Simulation summary

- IrO₅W (space group Amm2): PET-OMat-S (machine-learned potential) unit-cell volume (Z = 2) 190.7 Å³
- Au3AgSb (space group P2/m): PET-OMat-S (machine-learned potential) unit-cell volume 214.2 Å³, number of formula units Z 2, volume per atom 21.42 Å³
- Cu₂Rb₂Te₄Zr (space group C222): r2SCAN+rVV10 unit-cell volume 562.0 Å³, number of atoms in the cell 18
- Ba2MgO3 (space group C2/c): r²SCAN unit-cell volume (Z = 8) 849.1 Å³